Compound & Case & Functional & Remark & Result \\
\hline
melt-quenched amorphous La2O3 & W_La, site average, Fermi energy at the valence-band edge, relative to body-centred cubic tungsten and double-hcp lanthanum & r²SCAN & the same calculation in HSE06 failed its lab check; a learned potential made the glass & E_form for charge state +3 -2.54 eV; E_form for charge state +2 -0.01 eV; E_form for charge state +1 2.58 eV; E_form for charge state 0 5.68 eV; E_form for charge state -1 9.03 eV \\
amorphous GeO2 & Si on Ge's site, mean over sites, Fermi level at the valence band's top, against Si and Ge & r²SCAN & the same calculation in HSE06 failed its lab check; a learned potential made the glass; only 3 of 6 sites gave a value & E_form for charge state -1 0.65 eV \\
melt-quenched amorphous SiN1.333 & Pt_Si, EF = E_VBM, μ_Pt = E(fcc Pt), μ_Si = E(elemental Si), energies per atom, average over sites & r²SCAN & the same calculation in HSE06 failed its lab check in oxides; a learned potential made the glass & E_form for charge state +1 6.26 eV; E_form for charge state 0 6.30 eV; E_form for charge state -1 7.06 eV; E_form for charge state -2 8.22 eV; E_form for charge state -3 10.61 eV \\
melt-quenched amorphous Zr2Al2O7 & F_i, averaged over sites, EF = E_VBM, relative to F2 molecules & HSE06 & this method failed its lab check; a learned potential made the glass & E_form for charge state 0 -0.79 eV; E_form for charge state -1 0.22 eV \\
melt-quenched amorphous InGaZnO4 & Ce_In, site-averaged, EF at VBM, μ from fcc Ce and tetragonal In & r²SCAN & the same calculation in HSE06 failed its lab check; a learned potential made the glass; a lower structure may be missing & E_form for charge state 0 -4.36 eV \\
amorphous SiO2 & interstitial F, mean over sites, Fermi level at the valence band's top, against F2 molecules & HSE06 & this method failed its lab check; a learned potential made the glass; HSE06 spreads holes too much in silica; the carrier often lies away from the defect & E_form for charge state 0 -0.29 eV \\
YAG & neutral V_O, garnet, charge state 0 & RPA+ on HSE06's orbitals & this method missed its lab check & defect formation energy (DFE) w.r.t. one half of a free O2 molecule 7.03 eV \\
melt-quenched amorphous Al2SiO5 & F_O, mean of the individual site values, EF at the valence band top, Δμ = 0 relative to the F2 and O2 molecules & r²SCAN & the same calculation in HSE06 failed its lab check; a learned potential made the glass & E_form for charge state +1 -1.44 eV; E_form for charge state 0 2.44 eV; E_form for charge state -1 5.04 eV \\
melt-quenched amorphous HfO2 & Al_i, EF = E_VBM, μ_Al = E(fcc Al) per atom, average over sites & r²SCAN & the same calculation in HSE06 failed its lab check; a learned potential made the glass & E_form for charge state +3 -8.56 eV; E_form for charge state +2 -4.91 eV; E_form for charge state +1 -1.53 eV \\
amorphous MgAl2O4 & Cl on O's site, mean over sites, Fermi level at the valence band's top, against Cl2 molecules and O2 molecules & r²SCAN & the same calculation in HSE06 failed its lab check; a learned potential made the glass & E_form for charge state +1 1.35 eV; E_form for charge state 0 5.42 eV; E_form for charge state -1 8.95 eV \\
melt-quenched amorphous Nb2O5 & Na_i, averaged over sites, EF = E_VBM, μ_Na from bcc Na & r²SCAN & the same calculation in HSE06 failed its lab check; a learned potential made the glass & E_form for charge state +1 -4.85 eV; E_form for charge state 0 -1.75 eV \\
melt-quenched amorphous ZnSnO3 & F_i, averaged over sites, EF = E_VBM, relative to F2 molecules & r²SCAN & the same calculation in HSE06 failed its lab check; a learned potential made the glass & E_form for charge state 0 -1.32 eV; E_form for charge state -1 -1.07 eV \\